DFT results

Crystal	Space group	Method	Result
In$_{3}$Al$_{2}$P$_{4}$As	Imm2	HSE06	unit cell volume 479.1 Å³; number of atoms in the cell 20; volume per atom 23.96 Å³
CoNi$_{5}$Al$_{2}$	I4/mmm	EAM (force field)	unit cell volume (16 atoms) 194.7 Å³
Heusler Co2TiAl	Fm-3m	r2SCAN0	unit cell volume (Z = 4) 204.8 Å³
LiAc2AgO4	P4/mmm	r2SCANh	unit cell volume 128.6 Å³; number of formula units Z 1
GeC$_{5}$Si$_{2}$	Cm	PBE	unit cell volume (Z = 2) 154.1 Å³
K$_{7}$LaIrTa$_{7}$O$_{24}$	P1	r2SCAN	unit cell volume 508.0 Å³; number of formula units Z 1
Ra4SrUO8	P-1	r2SCAN	unit cell volume 282.8 Å³; number of atoms in the cell 14
monoclinic double perovskite Sr$_{2}$DyTaO$_{6}$	-	r2SCAN+rVV10	unit cell volume 279.6 Å³; number of formula units Z 2; volume per atom 13.98 Å³
MgBeSi$_{2}$P$_{4}$	I$\bar{4}$	r2SCAN	unit cell volume 300.2 Å³; number of formula units Z 2; volume per atom 18.76 Å³
NaZn$_{4}$Sb$_{2}$As	R$\bar{3}$m	r2SCAN	unit cell volume (hexagonal axes) 553.4 Å³; number of formula units Z 3
Al$_{8}$N$_{4}$P$_{2}$SbAs	Cm	r2SCAN	unit cell volume 491.3 Å³; number of formula units Z 2
Mn$_{3}$S$_{2}$Se	Immm	PET-OMat-S (machine-learned potential)	unit cell volume (12 atoms) 203.3 Å³; volume per atom 16.95 Å³
Pt3Pd3Si2	Pmmm	PBE	unit cell volume 117.4 Å³; number of formula units Z 1
MgSiO$_{3}$	Pbcn	rigid-ion Morse (force field)	unit cell volume (40 atoms) 441.2 Å³; volume per atom 11.03 Å³
tetragonal Cs2RuF2Br4	I4/mmm, No. 139	r2SCAN	unit cell volume (18 atoms) 589.5 Å³
C$_{12}$H$_{24}$Cl$_{2}$N$_{4}$NiO$_{18}$Sr$_{2}$	P$\bar{1}$	r2SCAN+U+rVV10	unit cell volume 636.3 Å³; number of formula units Z 1; volume per atom 10.10 Å³